First-principles data

Q: What does r2SCAN+rVV10 with HSE06 band edges give for a Sr atom occupying an Ag lattice site (Sr_{Ag}) in AgZnGaTe3 (Cm)?
A: The (0/+) charge transition level above the VBM is 0.96 eV and the donor ionization energy (0/+) is 0.01 eV.

Q: What does DFT-r2SCAN give for Sc2Ge2O7 (P2_1/m)?
A: The calculated density is 4.37 g/cm³, the energy above the lowest-energy combination of other phases is 84 meV/atom and the crystal binding energy relative to isolated atoms is 5.93 eV per atom.

Task: estimate the DFT-HSE06 result for SrCePd2Sb2 (P-3m1).
Answer: calculated VBM–CBM gap 0.00 eV

Q: What does SevenNet-l3i5 (machine-learned potential) give for Mg2Co2Si (P4/mbm)?
A: The K_0 is 104 GPa.

Task: estimate the DFT-PBEsol result for Ca2FeCuO4 (Cmmm).
Answer: volume 11.6 Å³/atom

Q: What does DFT-HSE06 give for AgPd(BF4)2 (C2/m)?
A: The max abs(m) in Pd atomic spheres is 0.80 μ_B.

Q: What does DFT-HSE06 give for zinc-blende BeS (+2% uniaxial strain parallel to [110])?
A: The calculated E_g (direct) is 6.669 eV.

Q: What does DFT-r2SCAN give for Y2AuZn (Pm)?
A: The mean atoms-in-molecules (AIM) charge on Y is 1.62 e, the mean atoms-in-molecules (AIM) charge on Au is -1.99 e and the mean atoms-in-molecules (AIM) charge on Zn is -1.25 e.

Task: estimate the r2SCAN+rVV10 result for K2CdPb (Cmcm).
Answer: calculated VBM–CBM gap 0.08 eV

In experiments on GeAs (tetragonal high-pressure phase (distorted NaCl), quenched, I4mm), the density is 6.1 g/cm³ (X-ray density).
Task: estimate the HSE06+D3 result for GeAs (P63/mmc).
Answer: calculated density 5.34 g/cm³ and energy above the lowest-energy combination of other phases 38 meV/atom

Task: estimate the r2SCAN+rVV10 result for Ia-3 In2O3(100) covered by I4/mmm SrO2(001).
Answer: smallest cross-interface atomic separation 2.12 Å

Q: What does r2SCAN shifted to the HSE06 gap+SOC give for Rb2Mg2BiAs (P4mm)?
A: The calculated absorption edge offset above E_g is 0.40 eV, the photon energy at which the direct absorption coefficient reaches 10 μm⁻¹ is 2.27 eV, the absorption coefficient at 589 nm from direct transitions is 6.1 per μm and the photovoltaic efficiency limit of a 0.5 μm film from direct optical transitions is 19.0 %.

Q: What does r2SCAN+rVV10 give for C10H10N2O8 (P-1)?
A: The N 2p orbital occupancy per atom is 3.3 and the mean energy of the filled nitrogen 2p states measured from the valence band edge is -4.97 eV.

Q: What does r2SCAN+rVV10 shifted to the HSE06 gap give for AgAlTeS (I2_12_12_1)?
A: The calculated absorption edge offset above E_g is 0.47 eV, the photon energy at which the direct absorption coefficient reaches 10 μm⁻¹ is 3.50 eV, the absorption coefficient at 589 nm from direct transitions is 0.00 per μm and the photovoltaic efficiency limit of a 0.5 μm film from direct optical transitions is 11.9 %.

Q: What does SevenNet-l3i5 (machine-learned potential) give for NaLaRu2O6 (P4/mmm)?
A: The volume is 12.4 Å³/atom.

Task: estimate the DFT-r2SCAN result for In9Sn2Bi (P4/mmm).
Answer: mean atoms-in-molecules (AIM) charge on In 0.06 e, mean atoms-in-molecules (AIM) charge on Sn -0.15 e and mean atoms-in-molecules (AIM) charge on Bi -0.28 e

Q: What does r2SCAN+U+rVV10 give for NbMoF8 (Cmmm)?
A: The G-modulus is 41 GPa and the modulus of elasticity is 103 GPa.

Task: estimate the r2SCAN+rVV10 with HSE06 band edges result for CsSeCN (Pnma).
Answer: p-type doping limit above the VBM 1.69 eV

Q: What does DFT-HSE06 give for Ca2ZnO3 (Immm) (in the Sr2ZnO3 lattice)?
A: The lowest ω_opt(Γ) (< 0 if imaginary) is -178.6 cm-1.

Task: estimate the DFT-r2SCAN result for Ti6PdPt (Pm-3).
Answer: unscreened plasma energy of the conduction electrons 3.11 eV, minimum unscreened plasma energy over polarizations 3.03 eV, lowest bulk plasmon energy 13.41 eV, quasi-static Q_LSPR (−ε_1/ε_2) at 633 nm 0.49, opaque-surface solar absorptance α_sol 36 % and daylight transmission at 10 nm thickness 23 %

Task: estimate the DFT-r2SCAN result for UP2O8Cl (C2/m).
Answer: total magnetic moment per atom 0.00 μ_B/atom

Task: estimate the r2SCAN+rVV10 result for La2NiSnS6 (P2_1/c).
Answer: formation enthalpy -1.49 eV per atom

Task: estimate the r2SCAN+rVV10 result for P4mm BaTiO3(100) covered by Fd-3m ZnAl2O4(100).
Answer: ideal work of separation 2.28 J/m^2, smallest cross-interface atomic separation 1.76 Å and interface dipole potential step ΔV -0.0650 eV

Task: estimate the DFT-r2SCAN result for Zn2Si2SbAs3 (C2).
Answer: NLO coefficient d_powder 98.8 pm/V, d_max for E(2ω) ∥ E(ω) 140 pm/V and Miller δ 0.073 pm/V